According to PBEsol, CoPd2Si6 (cobalt palladium silicide) [P-3m1] has a unit cell volume of 131.1 Å³ and a number of formula units Z of 1.
At the PBE level, Cr3Ni20B6 [Fm-3m] shows a unit cell volume of 1145 Å³ and a number of atoms in the cell of 116.
According to r²SCAN, LiAgF4 (lithium silver fluoride) [C2/c] has a unit cell volume (24 atoms) of 287.3 Å³.
According to r²SCAN, Fr2Zn2Te3 (francium zinc telluride) [C2/m] has a unit cell volume of 548.1 Å³ and a number of atoms in the cell of 14.
At the r²SCAN level, Ta41Sb8Se8 [P4/mmm] shows a unit cell volume of 1194 Å³ and a number of formula units Z of 1.
At the PBE+U level, Rb2K2Mn3O5 (rubidium potassium manganese oxide) [P-1] shows a unit cell volume (24 atoms) of 448.1 Å³ and a volume per atom of 18.67 Å³.
At the PBEsol level, Ag4Sn [I4/m] shows a unit cell volume of 178.2 Å³ and a number of formula units Z of 2.
According to r²SCAN, Al2S3 [R-3c] has a unit cell volume (hexagonal axes, 30 atoms) of 515.4 Å³.